Simulation summary

Formula	Symmetry	Method	Result
Nb2MoO6	C2/m, no. 12	r2SCAN+U	formation energy relative to the convex hull 85 meV atom⁻¹; ρ_calc 6.39 g/cm3
Sr2Ni	C2/m, no. 12	r2SCAN+rVV10	formation energy relative to the convex hull 110 meV atom⁻¹; cohesion energy 2.84 eV/atom; ρ_calc 3.69 g/cm3
LaMg3As3	Pnma, no. 62	r2SCAN	formation energy relative to the convex hull 41 meV atom⁻¹; cohesion energy 3.58 eV/atom; ρ_calc 4.30 g/cm3
CuSbTe2	Pna21, no. 33	r2SCAN+rVV10	formation energy relative to the convex hull 101 meV atom⁻¹; cohesion energy 2.99 eV/atom; ρ_calc 6.15 g/cm3; formation energy E_f calculated with spin–orbit coupling (SOC) 0.003 eV/atom
CsAgTc2O8	C2/m, no. 12	r2SCAN	formation energy relative to the convex hull 23 meV atom⁻¹; cohesion energy 4.75 eV/atom; ρ_calc 4.41 g/cm3
BaCu	P63/mmc, no. 194	r2SCAN+rVV10	formation energy relative to the convex hull 0.0 meV atom⁻¹; cohesion energy 3.20 eV/atom; density of states at the Fermi level 0.51 per eV per atom; ρ_calc 4.79 g/cm3
NaPuVCl6	P-31c, no. 163	r2SCAN+U	formation energy relative to the convex hull 23 meV atom⁻¹; ρ_calc 3.70 g/cm3
NaBaMoF6	P312, no. 149	r2SCAN+U	formation energy relative to the convex hull 8 meV atom⁻¹; ρ_calc 3.94 g/cm3